Computed values

We ran r2SCAN meta-GGA on trigonal Y5N4 (space group P-3m1, trigonal) and found that its maximum magnetic moment on an individual atom is 0.37 μ_B, its magnetization is 0.01 T, its abs(P(E_F)) is 3 % and its ferromagnetic stabilization energy relative to the lowest competing magnetic order is 11 meV per magnetic atom.
When the (100) tetragonal ordered Ti2Ga2.5Al0.5 surface (space group P4/m, tetragonal) is calculated with r2SCAN meta-GGA, the E_vac − E_F is 4.50 eV.
We ran r2SCAN + SOC on conduction electrons in tetragonal CaNa2P4O12 (space group P4/nbm, tetragonal) and found that its absolute Seebeck coefficient S(T = 300 K) at doping level N = 1e+18 cm⁻³ is -408 μV K⁻¹, its absolute Seebeck coefficient S(T = 300 K) at doping level N = 1e+19 cm⁻³ is -217 μV K⁻¹ and its absolute Seebeck coefficient S(T = 300 K) at doping level N = 1e+20 cm⁻³ is -70 μV K⁻¹.
We ran r2SCAN meta-GGA on ζ-Mn2N (space group Pbcn) and found that its E_form is -0.46 eV per atom.
When the Se 3d5/2 core level of Cd2TeSe (space group P-4m2) is calculated with HSE06 hybrid DFT, the binding energy below the valence band edge is 52.52 eV.
We ran r2SCAN+rVV10 shifted to the HSE06 gap on monoclinic Ta3SBr7 (space group Cm, monoclinic) and found that its static refractive index n(0) is 2.59, its electronic contribution to the dielectric constant is 6.68, its optical constant n at 589 nm is 2.21, its birefringence Δn at long wavelengths is 0.382, its optical anisotropy Δn (589 nm) is 0.286 and its direct absorption onset at α = 1 μm⁻¹ is 1.61 eV.
In the lab, AgKC2N2 (P-31c) shows a refractive index of 1.63 (at 589 nm, along c, 298 K). When rhombohedral AgKC2N2 (space group R-3m, rhombohedral) is calculated with HSE06+BSE, the E_b (lowest direct exciton) is 1.888 eV, the E_opt (first bright exciton) is 3.147 eV and the n(589 nm) with excitonic effects is 1.737.
We ran HISS on monoclinic AlSbAs2 (space group Cm, monoclinic) (remark: doubtful) and found that its average Fermi velocity is 12.05 10⁵ m/s.
When orthorhombic Mn4LiO8 (space group P212121, orthorhombic) is calculated with r2SCAN+U, the elastic stiffness C11 is 183 GPa, the elastic stiffness C12 is 99.2 GPa, the elastic stiffness C13 is 81.3 GPa, the elastic stiffness C22 is 184 GPa, the elastic stiffness C23 is 82.4 GPa and the elastic stiffness C33 is 187 GPa.
When rhombohedral PdMgLa2O6 (space group R-3, rhombohedral) is calculated with r2SCAN + SOC, the r2SCAN E_g w/ SOC is 2.17 eV.
We ran SevenNet-l3i5 (machine-learned potential) on tetragonal Al2CoRh4Cr (space group P4/mmm, tetragonal) (remark: without LO-TO splitting) and found that its maximum zone-center phonon frequency (no LO-TO splitting) is 342 cm-1.
When monoclinic Al5Ni4Co (space group C2/m, monoclinic) is calculated with MEAM (force field) (remark: doubtful: it relaxed to a cell whose proportions differ from the given one's by over 8%; without LO-TO splitting), the maximum zone-center phonon frequency (no LO-TO splitting) is 437 cm-1.
When a sheet of Te2As2S (space group R-3m) (2 layers) is calculated with r2SCAN+D3(BJ), the cleavage energy E_cl is 0.36 J m-2.
When cubic CaRbH3 (space group Pm-3m, cubic) ((001)-plane biaxial strain: +1.6%) is calculated with r2SCAN meta-GGA, the elastic strain energy is 1.506 meV atom⁻¹ and the average in-plane stress (tensile positive) is 0.928 GPa.
When monoclinic TmSm2Na3Se6 (space group C2/m, monoclinic) is calculated with HSE06 hybrid DFT (remark: 4f levels left out), the computed E_g is 2.58 eV.
When orthorhombic WCrN2 (space group Pmm2, orthorhombic) ((001)-plane biaxial strain: +1.6%) is calculated with MACE-MPA-0 (machine-learned potential), the elastic strain energy is 9.864 meV atom⁻¹ and the average in-plane stress (tensile positive) is 10.59 GPa.
We ran r2SCAN+U on monoclinic MoPb2O4 (space group Pc, monoclinic) (remark: the magnetic order is undecided) and found that its net magnetization is 0.29 μ_B/atom.
We ran r2SCAN meta-GGA on tetragonal NiHf4P (space group P4/mcc, tetragonal) and found that its unscreened plasma frequency is 2.95 eV, its square root of the mean-square Fermi velocity is 2.87 ×10⁵ m/s, its ρλ is 18.1 ×10⁻¹⁶ Ω m², its lowest plasma frequency ω_p is 2.58 eV, its Drude plasma energy (maximum over directions) is 3.57 eV and its ρ_0λ along the best axis is 13.3 ×10⁻¹⁶ Ω m².
When monoclinic FeLi5Si2O8 (space group C2, monoclinic) is calculated with r2SCAN+U, the cell volume per atom is 10.4 Å3/atom.
When rhombohedral MnAuS2 (space group R-3m, rhombohedral) is calculated with SevenNet-l3i5 (machine-learned potential), the wavenumber of the lowest-lying optical phonon at the Brillouin zone centre (negative if imaginary) is 85.04 cm-1.
We ran r2SCAN meta-GGA on orthorhombic Bi2Li8Po (space group Immm, orthorhombic) and found that its E_hull is 17 meV atom⁻¹, its atomization energy per atom is 2.48 eV per atom, its mass density is 4.98 g/cc and its ΔH_f (incl. SOC) is -0.677 eV per atom.
We ran rVV10 on monoclinic PtZr2S6 (space group C2/m, monoclinic) (P = 6 GPa) and found that its computed lowest direct bandgap is 0.684 eV.
When orthorhombic ScFeO2Br2 (space group Pmm2, orthorhombic) is calculated with HSE06 hybrid DFT, the computed 1L band gap is 2.75 eV.
We ran r2SCAN+rVV10 on monoclinic InZnCsAs2 (space group C2/m, monoclinic) and found that its average electron effective mass is 0.34 m_0.
When CaLa5Au6 (space group Immm) is calculated with r2SCAN meta-GGA, the E_form is -0.85 eV per atom.
We ran r2SCAN meta-GGA on monoclinic ordered W0.5Mo0.5 (space group Cm, monoclinic) and found that its 5d-projected local density of states at the Fermi level per eV per tungsten atom is 0.35 and its 4d-projected local density of states at the Fermi level per eV per molybdenum atom is 0.41.
We ran r2SCAN+rVV10 on trigonal InMgRbCl6 (space group P312, trigonal) and found that its electron effective mass in the ab plane is 0.87 m_0 and its electron mass parallel to the c-axis is 0.91 m_0.
We ran r2SCAN with HSE06 band edges on chromium replacing magnesium in monoclinic VMgBiO5 (space group P21/c, monoclinic) (remark: further charges may be stable) and found that its ZPL position for electron capture by a center of charge +2 is 3.41 eV, its relaxation energy E_rel (electron capture, initial charge +2) is 0.79 eV, its average vibrational quantum for electron capture by a centre of charge +2 is 81 meV, its Huang–Rhys factor (lower bound) for electron capture in the +2 charge state is 9.7 and its E_em (radiative e⁻ capture, initial charge +2) is 2.62 eV.
When monoclinic BeKCsBr4 (space group P21/m, monoclinic) is calculated with r2SCAN+rVV10, the 5p orbital population per Cs atom (occupied states) is 6.0, the occupied Cs 5p band centre relative to the VBM is -6.54 eV, the 3p orbital population per K atom (occupied states) is 6.0, the occupied K 3p band centre relative to the VBM is -11.84 eV, the 4p orbital population per Br atom (occupied states) is 5.5 and the occupied Br 4p band centre relative to the VBM is -1.17 eV.
We ran r2SCAN meta-GGA on monoclinic Tm11Ce4S22 (space group C2/m, monoclinic) and found that its average Bader charge of Ce is 1.86 e, its average Bader charge of Tm is 1.98 e and its average Bader charge of S is -1.33 e.
We ran r2SCAN+rVV10 on the TiSi (001) (Pnma)/InGaN2 (010) (Pmc21) [wurtzite (10-10)] interface (remark: this method failed a lab check: work of separation) and found that its interface separation energy is 2.23 J m-2.
When the (30-31) hexagonal Cu3Pt2Sm surface (space group P6/mmm, hexagonal) is calculated with r2SCAN meta-GGA, the specific surface energy is 1.63 J m-2.